Calculated properties

| Formula | Symmetry | System | Method | Remark | Result |
|---|---|---|---|---|---|
| wurtzite aluminum nitride | - | substitutional Ti impurity at the Al site neighboring a substitutional Li impurity at the Al site (Ti_Al–Li_Al) | HSE06 | - | complex binding energy (positive means attraction) for (Li_Al-Ti_Al)^+1 formed from Li_Al^0 + Ti_Al^+1 0.38 eV; complex binding energy (positive means attraction) for (Li_Al-Ti_Al)^0 formed from Li_Al^-1 + Ti_Al^+1 0.87 eV; complex binding energy (positive means attraction) for (Li_Al-Ti_Al)^-1 formed from Li_Al^-2 + Ti_Al^+1 1.36 eV; complex binding energy (positive means attraction) for (Li_Al-Ti_Al)^-2 formed from Li_Al^-2 + Ti_Al^0 0.34 eV |
| beta-gallium(III) oxide | - | substitutional Li impurity at the Ga site neighboring a substitutional Ca impurity at the Ga site (Li_Ga–Ca_Ga) | HSE06 | the host may rearrange around Ca_Ga–Li_Ga(+1) | complex binding energy (positive means attraction) for Fermi level at the host's own trapped hole's level 1.38 eV |
| α-quartz SiO2 | P3221 | S on O's site next to interstitial Na | r2SCAN | S_O–Na_i(+3) may not be converged; the host may rearrange around S_O–Na_i(+3); S_O(+2) may not be converged; the host may rearrange around S_O(+2) | complex binding energy (positive means attraction) for (S_O-Na_i)^+3 formed from S_O^+2 + Na_i^+1 -1.74 eV |
| ordered Hf0.5Zr0.5O2 | Pc | H interstitial neighboring a Hf monovacancy (H_i–V_Hf), ordered alloy | PBE0 | v_Hf–H_i(-5) may not be converged; v_Hf can rearrange into a lower defect | complex binding energy (positive means attraction) for (V_Hf-H_i)^-5 formed from V_Hf^-4 + H_i^-1 0.18 eV |
| o-hafnia | Pca2_1 | substitutional Y impurity at the Hf site neighboring a substitutional Ti impurity at the Hf site (Y_Hf–Ti_Hf) | PBE0 | the host may rearrange around Ti_Hf–Y_Hf(+1) | complex binding energy (positive means attraction) for (Ti_Hf-Y_Hf)^+1 formed from Ti_Hf^+1 + Y_Hf^0 0.39 eV |
| hexagonal gallium nitride | - | substitutional Mg impurity at the Ga site neighboring a substitutional As impurity at the N site (Mg_Ga–As_N) | HSE06 | As_N–Mg_Ga can rearrange into a lower defect | complex binding energy (positive means attraction) for (As_N-Mg_Ga)^0 formed from As_N^+1 + Mg_Ga^-1 0.73 eV; complex binding energy (positive means attraction) for (As_N-Mg_Ga)^-1 formed from As_N^0 + Mg_Ga^-1 -0.17 eV |
| zincite (zinc oxide) | - | H interstitial neighboring an O monovacancy (H_i–V_O) | PBE0 | the atom fills the vacancy | complex binding energy (positive means attraction) for (V_O-H_i)^+1 formed from V_O^0 + H_i^+1 0.86 eV |
| β-silicon nitride | - | substitutional O impurity at the N site neighboring a substitutional Al impurity at the Si site (O_N–Al_Si) | r2SCAN | - | complex binding energy (positive means attraction) for (Al_Si-O_N)^0 formed from Al_Si^-1 + O_N^+1 1.32 eV |
| m-zirconium dioxide | - | substitutional Hf impurity at the Zr site neighboring a substitutional Ca impurity at the Zr site (Hf_Zr–Ca_Zr) | HSE06 | - | complex binding energy (positive means attraction) for Fermi energy at mid-gap 0.02 eV; complex binding energy (positive means attraction) for Fermi energy at the conduction band edge 0.02 eV |
| bixbyite In2O3 | Ia-3 | Mo on In's site next to Sn on In's site | PBE0 | - | complex binding energy (positive means attraction) for (Mo_In-Sn_In)^+4 formed from Mo_In^+3 + Sn_In^+1 -1.01 eV; complex binding energy (positive means attraction) for (Mo_In-Sn_In)^+3 formed from Mo_In^+2 + Sn_In^+1 -0.66 eV; complex binding energy (positive means attraction) for (Mo_In-Sn_In)^+2 formed from Mo_In^+1 + Sn_In^+1 -0.39 eV |
| 2H-molybdenum disulphide | - | substitutional Nb impurity at the Mo site neighboring a substitutional F impurity at the S site (Nb_Mo–F_S) | HSE06 | - | complex binding energy (positive means attraction) for Fermi energy at the valence band edge 0.86 eV; complex binding energy (positive means attraction) for Fermi energy at mid-gap 0.69 eV; complex binding energy (positive means attraction) for Fermi energy at the conduction band edge 0.29 eV; complex binding energy (positive means attraction) for neutral defects 1.41 eV |
| θ-aluminum oxide | - | substitutional Hf impurity at the Al site neighboring a substitutional F impurity at the O site (Hf_Al–F_O) | PBE0 | - | complex binding energy (positive means attraction) for (F_O-Hf_Al)^+2 formed from F_O^+1 + Hf_Al^+1 -0.88 eV; complex binding energy (positive means attraction) for (F_O-Hf_Al)^0 formed from F_O^+1 + Hf_Al^-1 0.93 eV; complex binding energy (positive means attraction) for (F_O-Hf_Al)^-1 formed from F_O^0 + Hf_Al^-1 1.92 eV; complex binding energy (positive means attraction) for (F_O-Hf_Al)^-2 formed from F_O^-1 + Hf_Al^-1 1.68 eV |